Calculated properties

According to r2SCAN, BFeNb (space group Cmcm) has a maximum local magnetic moment of 2.60 μ_B, a magnetisation μ_0M of 0.73 T, a magnitude of the spin polarization at the Fermi level of 11 % and an energy gain of the FM state over the most stable alternative spin configuration of 47 meV per magnetic atom.
According to r2SCAN, Cu2Au4O3 (space group C2) (remark: the magnetic order is undecided) has a maximum local magnetic moment of 0.92 μ_B, a magnetisation μ_0M of 0.00 T, a magnitude of the spin polarization at the Fermi level of 0.00 % and an energy gain of the FM state over the most stable alternative spin configuration of -28 meV per magnetic atom.
According to r2SCAN, Cd₁₀GdNaO₈S₄ (space group P1) (remark: the magnetic order is undecided) has a maximum local magnetic moment of 6.81 μ_B.
According to r2SCAN, Mn₂Pt (space group I4/mmm) has a maximum local magnetic moment of 3.95 μ_B, a magnetisation μ_0M of 0.00 T, a magnitude of the spin polarization at the Fermi level of 0.00 % and an energy gain of the FM state over the most stable alternative spin configuration of -306 meV per magnetic atom.
At the r2SCAN level, Sc3FeSi3 (space group C2/m) shows a maximum local magnetic moment of 1.72 μ_B, a magnetisation μ_0M of 0.00 T, a magnitude of the spin polarization at the Fermi level of 0.00 % and an energy gain of the FM state over the most stable alternative spin configuration of -78 meV per magnetic atom.
According to r2SCAN+U, K4Fe(P3O9)2·4H2O (space group P-1) (remark: the magnetic order is undecided) has a maximum local magnetic moment of 3.48 μ_B, a magnetisation μ_0M of 0.09 T and an energy gain of the FM state over the most stable alternative spin configuration of 0.0 meV per magnetic atom.
According to r2SCAN, CrO₄Pt (space group Cmmm) has a maximum local magnetic moment of 1.93 μ_B, a magnetisation μ_0M of 0.38 T and an energy gain of the FM state over the most stable alternative spin configuration of 14 meV per magnetic atom.
At the PBEsol level, Fe₁₃Ge₂ (space group P1̄) shows a maximum local magnetic moment of 2.30 μ_B, a magnetisation μ_0M of 1.90 T, a magnitude of the spin polarization at the Fermi level of 10 % and an energy gain of the FM state over the most stable alternative spin configuration of 34 meV per magnetic atom.
According to r2SCAN, Fe₂HNi (space group I4mm) has a maximum local magnetic moment of 2.78 μ_B, a magnetisation μ_0M of 1.95 T, a magnitude of the spin polarization at the Fermi level of 47 % and an energy gain of the FM state over the most stable alternative spin configuration of 53 meV per magnetic atom.
According to r2SCAN+U, CuGdO₈W₂ (space group P1̄) (remark: the magnetic order is undecided) has a maximum local magnetic moment of 6.86 μ_B, a magnetisation μ_0M of 0.54 T and an energy gain of the FM state over the most stable alternative spin configuration of 0.0 meV per magnetic atom.
According to r2SCAN, CrO₈Zr₄ (space group P2₁2₁2) has a maximum local magnetic moment of 2.68 μ_B, a magnetisation μ_0M of 0.00 T, a magnitude of the spin polarization at the Fermi level of 0.00 % and an energy gain of the FM state over the most stable alternative spin configuration of -563.7 meV per magnetic atom.
According to r2SCAN+U, CrFeO₈V₂ (space group P1) (remark: the magnetic order is undecided) has a maximum local magnetic moment of 3.77 μ_B and a magnetisation μ_0M of 0.00 T.
According to r2SCAN, InLiMn₂ (space group Fm3̄m) has a maximum local magnetic moment of 4.19 μ_B, a magnetisation μ_0M of 0.00 T, a magnitude of the spin polarization at the Fermi level of 0.00 % and an energy gain of the FM state over the most stable alternative spin configuration of -119 meV per magnetic atom.
According to r2SCAN+rVV10, GeMn₂Se₆Ta (space group R3̄m) (remark: the magnetic order is undecided) has a maximum local magnetic moment of 3.44 μ_B, a magnetisation μ_0M of 0.36 T, a magnitude of the spin polarization at the Fermi level of 52 % and an energy gain of the FM state over the most stable alternative spin configuration of 1 meV per magnetic atom.
According to r2SCAN+U, perovskite CrDyO₃ (remark: 4f moments left out) has a maximum local magnetic moment of 2.37 μ_B, a magnetisation μ_0M of 0.00 T and an energy gain of the FM state over the most stable alternative spin configuration of -25 meV per magnetic atom. Experimentally, it has an ordered moment of 9.6 μB (for Dy, 1.5 K).
According to r2SCAN+rVV10, O₆Rb₄ (space group P1) (remark: the magnetic order is undecided) has a maximum local magnetic moment of 0.25 μ_B, a magnetisation μ_0M of 0.12 T, a magnitude of the spin polarization at the Fermi level of 100 % and an energy gain of the FM state over the most stable alternative spin configuration of 4 meV per magnetic atom.